First-principles data

compound, space group, case, functional, remark, result
rhombohedral molybdenum(III) oxide, No. 167, -, DFT-HSE06, -, sizes of the largest moments within atomic spheres (Mo) 1.60 μB
La2AgIn, Pmm2, -, DFT-r2SCAN, -, interband ε2 (0.5 eV) 65; interband ε2 (0.75 eV) 46; interband ε2 (1 eV) 35; interband ε2 (1.25 eV) 34; interband ε2 (1.5 eV) 29; interband ε2 (2 eV) 18
orthorhombic Ba2RhIrSn4, No. 38, -, DFT-r2SCAN, -, states at Fermi level with spin-orbit coupling 0.44 per eV per atom
rhombohedral PdCoO2(0001)/trigonal BaMg2Bi2(0001) interface, -, -, r2SCAN+rVV10 with HSE06 band edges, this method failed a lab check: a barrier's change between two metals on one substrate, electron barrier 0.24 eV
HgGaAlTe4, I-4, -, DFT-r2SCAN, -, static permittivity 12.9
SrRu2O6, P63/mcm, -, DFT-r2SCAN, -, net moment 0.00 μB per atom
monoclinic AuGeAs, No. 5, -, r2SCAN + spin-orbit coupling, "The undoped crystal's own electrons and holes change the coefficient by 10 μV/K or more up to 10¹⁹ per cm³ at 600 K and up to 10²⁰ at 900 K, and the second set's often at heavier doping and lower temperature too. Those values hang on the gap, and on giving electrons and holes the same relaxation time. r2SCAN usually makes a gap too narrow. HSE06 gives these bands a gap of 0.46 eV", "undoped Seebeck coefficient (best conducting, 300 K) 129 μV/K; undoped Seebeck coefficient (best conducting, 600 K) 114 μV/K; undoped Seebeck coefficient (best conducting, 900 K) 88 μV/K; undoped Seebeck coefficient (second, 300 K) -359 μV/K; undoped Seebeck coefficient (second, 600 K) -170 μV/K; undoped Seebeck coefficient (second, 900 K) -75 μV/K"
monoclinic SnTe5, No. 10, -, r2SCAN+rVV10, -, unscreened plasma energy of free electrons 4.33 eV; least unscreened plasma energy over polarisations 3.74 eV; lowest plasmon 16.80 eV; plasmonic quality −ε1/ε2 at 633 nm 0.37; sunlight absorbed by an opaque piece 30 %; daylight through a 10 nm film 12 %
monoclinic Y3CTe2, No. 15, -, r2SCAN+rVV10, -, interband ε2 (3 eV) 8.5; interband ε2 (5 eV) 8.9
NaHf3N4, Pm-3m, -, "r2SCAN, from the Fermi surface", -, mean plasma frequency 5.20 eV
tetragonal NiPd4Cu5, No. 123, -, DFT-r2SCAN, -, reflectance (450 nm) 57 %; reflectance (550 nm) 62 %; reflectance (633 nm) 65 %; reflectance (650 nm) 65 %
orthorhombic AuAl, No. 62, -, vdW-DF-C09, doubtful: it relaxed to a cell whose proportions differ from the given one's by over 8%, lowest optical phonon at the zone centre (negative if imaginary) 48.19 cm⁻¹
tetragonal Cd4Te2SeS, No. 121, Cd vacancy, DFT-HSE06, -, transition level above valence band (+2/0) 0.28 eV; transition level below conduction band (+2/0) 1.10 eV; transition level above valence band (0/-1) 0.77 eV; transition level below conduction band (0/-1) 0.61 eV; transition level above valence band (-1/-2) 0.85 eV; transition level below conduction band (-1/-2) 0.53 eV
tetragonal Na5Sm4Si4O16F, No. 82, -, DFT-r2SCAN, -, nearest neighbours (Si–O) 1.62 Å; nearest neighbours (Sm–O) 2.32 Å; nearest neighbours (Na–O) 2.40 Å; nearest neighbours (Sm–F) 2.56 Å
monoclinic lanthanum oxyorthosilicate, No. 15, hole carriers, HSE06 + spin-orbit coupling, "The holes are so heavy that they may hop rather than move in bands, which the calculation assumes", Seebeck coefficient at 900 K (doping 1e+18 per cm³) 835 μV/K; Seebeck coefficient at 900 K (doping 1e+19 per cm³) 637 μV/K; Seebeck coefficient at 900 K (doping 1e+20 per cm³) 438 μV/K; Seebeck coefficient at 900 K (doping 1e+21 per cm³) 242 μV/K
orthorhombic SrAg4Au2, No. 65, -, DFT-r2SCAN, -, absorption of a small sphere in water (400 to 700 nm) 40 μm²/μm³; absorption of a small sphere in water (700 to 1350 nm) 5.2 μm²/μm³
monoclinic RbKTl2Au4Te4, No. 12, -, DFT-r2SCAN, -, lowest optical phonon at the zone centre (negative if imaginary) 25.38 cm⁻¹
monoclinic Mn2SnS6, No. 12, "free-standing 2D crystal, 1 layer thick", r2SCAN+rVV10, -, surface electron affinity 5.58 eV
orthorhombic Mg8PtSn2, No. 71, -, DFT-r2SCAN, -, shear modulus 23.0 GPa; Young's modulus 59.7 GPa; Poisson ratio 0.30; density 4.42 g/cm³; hydrostatic bulk modulus 49.7 GPa; universal anisotropy index 0.76
Ag2HgSiTe3Se, Cm, -, HSE06 + spin-orbit coupling, -, undoped Seebeck coefficient with scattering by density of states (600 K) -516 μV/K; undoped Seebeck coefficient with scattering by density of states (900 K) -362 μV/K
TlSn2Br5, I4/mcm, holes, r2SCAN + spin-orbit coupling, -, Seebeck coefficient at 300 K (doping 1e+18 per cm³) 676 μV/K; Seebeck coefficient at 300 K (doping 1e+19 per cm³) 477 μV/K; Seebeck coefficient at 300 K (doping 1e+20 per cm³) 279 μV/K; Seebeck coefficient at 300 K (doping 1e+21 per cm³) 92 μV/K
monoclinic InSb2S4Cl, No. 12, -, r2SCAN+rVV10, -, field gradient Vzz (In) -8.19 ×10²¹ V/m²; field gradient's asymmetry (In) 0.62; quadrupole coupling size (In) 153 MHz; highest NQR line (In) 24.7 MHz; field gradient Vzz (Cl) -7.03 ×10²¹ V/m²; field gradient's asymmetry (Cl) 0.53
hexagonal CaHgPb, No. 194, -, DFT-r2SCAN, -, field gradient Vzz (Ca) 0.55 ×10²¹ V/m²; field gradient's asymmetry (Ca) 0.00; quadrupole coupling size (Ca) 0.540 MHz; highest NQR line (Ca) 0.116 MHz; field gradient Vzz (Pb) -23.7 ×10²¹ V/m²; field gradient's asymmetry (Pb) 0.00
ScGa3N4, Cm, "Sc 2p core level, reference: scandium, in space group 194", DFT-r2SCAN, -, binding energy from the valence band top 397.51 eV; binding energy shift -0.79 eV; initial state part of the shift -2.89 eV; screening part of the shift 2.09 eV